Calculated properties

MnAlTeO6 [C2/c]
functional: r2SCAN+U
magnetization: 0.50 T

post-perovskite Fe<sub>2</sub>O<sub>3</sub>
functional: r2SCAN+U
magnetization: 0.00 T
energy by which FM order is favored over the best competing order: -174 meV per magnetic atom
experimental value: Fe2O3 (maghemite (γ)): saturation magnetisation = 0.528 T

Co<sub>3</sub>Ni<sub>2</sub> [P4/mmm]
functional: DFT-r2SCAN
magnetization: 1.53 T
spin polarization P at the Fermi energy: -61 %
experimental value: Ni0.4Co0.6 (alloy, fcc, Fm-3m): saturation magnetisation = 1.4 T

BaYMg<sub>2</sub> [P4/mmm]
functional: DFT-r2SCAN
magnetization: 0.024 T
spin polarization P at the Fermi energy: -12 %

C<sub>18</sub>H<sub>38</sub>FeN<sub>14</sub>Ni [P-1]
functional: r2SCAN+rVV10
magnetization: 0.040 T

AcNiF<sub>6</sub> [C2/m]
functional: r2SCAN+U
magnetization: 0.12 T

La<sub>2</sub>Sc<sub>2</sub>Sn<sub>2</sub>O [I4/mmm]
functional: DFT-r2SCAN
magnetization: 0.12 T
spin polarization P at the Fermi energy: 34 %

SrCa<sub>5</sub>Mn<sub>4</sub>Ga<sub>2</sub>O<sub>16</sub> [Pm]
functional: r2SCAN+U
magnetization: 0.50 T
spin polarization P at the Fermi energy: 100 %

Hf<sub>2</sub>Cr<sub>3</sub>Co [C2/m]
functional: DFT-r2SCAN
magnetization: 0.34 T
spin polarization P at the Fermi energy: -2 %

NaCaNpCl<sub>6</sub> [P-31c]
functional: r2SCAN+U
magnetization: 0.18 T

RhPt<sub>12</sub>Sn<sub>3</sub> [P4/mmm]
functional: DFT-r2SCAN
magnetization: 0.15 T
spin polarization P at the Fermi energy: -19 %

KNaNpO3 [P21/m]
functional: r2SCAN+U
magnetization: 0.35 T